Simulation summary

| crystal | space group | theory | result |
|---|---|---|---|
| AlRbF4 | No. 127 | GGA-PBEsol | volume of the unit cell 165.1 Å³; number of atoms in the cell 12 |
| NiCo | No. 166 | GGA-PBEsol | volume of the unit cell (hexagonal axes, 6 atoms) 62.27 Å³ |
| YPd3As2 | C2/m | r²SCAN | volume of the unit cell 639.0 Å³; number of formula units Z 6 |
| ordered Cd0.5Hg0.5S | No. 156 | rev-vdW-DF2 | volume of the unit cell (4 atoms) 104.0 Å³ |
| RuFe | No. 166 | r²SCAN | volume of the unit cell (hexagonal axes) 77.82 Å³; number of formula units Z 3 |
| AlGaNiPd | No. 99 | r²SCAN | volume of the unit cell 52.29 Å³; number of atoms in the cell 4 |
| Al4AuYSi2 | No. 166 | r²SCAN | volume of the unit cell (hexagonal axes) 464.9 Å³; number of formula units Z 3; volume per atom 19.37 Å³ |
| Fe4SrO7 | No. 149 | r²SCAN | volume of the unit cell (12 atoms) 152.9 Å³ |
| ZrSi2 | No. 180 | GGA-PBEsol | volume of the unit cell (Z = 3) 146.3 Å³ |
| NbS | No. 187 | SG4 | volume of the unit cell (2 atoms) 30.09 Å³; volume per atom 15.05 Å³ |
| ZnPb3Te4 | No. 12 | r²SCAN | volume of the unit cell (16 atoms) 509.7 Å³; volume per atom 31.86 Å³ |
| Zn2MgTe3 | No. 156 | PET-OMAD-S (machine-learned potential) | volume of the unit cell 178.1 Å³; number of formula units Z 1 |
| AgBr | No. 225 | r²SCAN+D4 | volume of the unit cell 190.1 Å³; number of atoms in the cell 8 |
| TiCu2Al | P63/mmc | GGA-PBEsol | volume of the unit cell (Z = 2) 109.5 Å³ |
| In2MgSiO6 | No. 148 | WC | volume of the unit cell (hexagonal axes, 30 atoms) 310.3 Å³ |
| Ca4As2ClBr | No. 10 | GGA-PBEsol | volume of the unit cell 212.5 Å³; number of formula units Z 1 |
| MgBNi3 | Pm-3m | GGA-PBE | volume of the unit cell 57.84 Å³; number of atoms in the cell 5; volume per atom 11.57 Å³ |
| CuNaC2 | No. 123 | r²SCAN+D4 | volume of the unit cell (4 atoms) 67.16 Å³ |
| Cu2Ca2SiGe | No. 187 | LDA | volume of the unit cell 113.0 Å³; number of formula units Z 1 |
| AlW2C | No. 194 | r²SCAN+D3(BJ) | volume of the unit cell 103.3 Å³; number of formula units Z 2 |
| PtBe2Se3 | No. 131 | r²SCAN | volume of the unit cell (12 atoms) 224.0 Å³ |
| Be3SiAs2Te2 | No. 115 | r²SCAN+rVV10 | volume of the unit cell 163.8 Å³; number of atoms in the cell 8; volume per atom 20.47 Å³ |
| Nb2Sr3As4 | No. 3 | r²SCAN | volume of the unit cell (72 atoms) 1958 Å³ |
| W6Si3CN2 | No. 3 | PET-MAD-S 1.6 (machine-learned potential) | volume of the unit cell (12 atoms) 154.7 Å³ |